Simulation summary

CaYCuZn (space group F-43m)
functional: WC
cell volume: 335.8 Å³
number of formula units Z: 4